rhombohedral copper(I) nitrate (CuNO$_3$) [No. 167] | vdW-DF2 | lowest zone-center optical phonon frequency (negative if imaginary): 93.07 cm-1
tetragonal magnesium yttrium scandium oxide MgY$_2$ScO [No. 123] | r2SCAN | lowest zone-center optical phonon frequency (negative if imaginary): 116.6 cm-1
Hg2Te2Se3S [Cm] | PET-OMat-S+D3(BJ) (machine-learned potential) | lowest zone-center optical phonon frequency (negative if imaginary): 35.15 cm-1
ZrAgAl [P-6m2], -1.5% uniaxial strain along [0001] | r2SCAN | lowest zone-center optical phonon frequency (negative if imaginary): 110.4 cm-1